α-N₄Si₃, C(N) (site 1 of 4), 1 out of 16; GGA-PBE; total spin moment ms of the cell 0.999 Bohr magnetons; maximum site-projected spin moment 0.361 Bohr magnetons
rutile SnO2 (space group P42/mnm), neutral Sn vacancy, 24-atom cell; DFT-LDA; total spin moment ms of the cell 3.928 Bohr magnetons; maximum site-projected spin moment 0.668 Bohr magnetons
2H-CGe, Co(Ge), 1 out of 24; GGA-PBEsol; total spin moment ms of the cell 1 Bohr magnetons; maximum site-projected spin moment 0.646 Bohr magnetons
MoPO5 (space group P4/n), neutral O vacancy (1-fold site), 28-atom cell; r²SCAN; total spin moment ms of the cell 6.001 Bohr magnetons; maximum site-projected spin moment 2.222 Bohr magnetons
Cu₃In₂O₆Sc (space group C2/m), N(O) (site 1 of 2), 1 out of 18; GGA-PBEsol; total spin moment ms of the cell 1 Bohr magnetons; maximum site-projected spin moment 0.146 Bohr magnetons